Simulation summary

Pd$_4$Bi$_4$TeSe$_3$ (#146) by PBEsol -> unit-cell volume (hexagonal axes) 818.0 Å³, number of atoms in the cell 36, volume per atom 22.72 Å³
Mg$_{14}$BiSb (#187) by r2SCAN -> unit-cell volume (16 atoms) 367.5 Å³, volume per atom 22.97 Å³
WMoSeS$_3$ (#156) by r²SCAN+D4 -> unit-cell volume 123.0 Å³, number of formula units Z 1
GaTe (P63/mmc) by rev-vdW-DF2 (remark: doubtful) -> unit-cell volume (Z = 2) 123.2 Å³
Hf2MnPt (P4/mmm) by r2SCAN -> unit-cell volume (4 atoms) 67.28 Å³
Pb2SSe (P3m1) by MACE-MPA-0 (machine-learned potential) -> unit-cell volume (4 atoms) 140.9 Å³
Sc$_2$AlN$_3$ (#164) by PBE -> unit-cell volume (Z = 2) 126.2 Å³
La3Cu2Zn (P4/mmm) by r2SCAN -> unit-cell volume (6 atoms) 149.9 Å³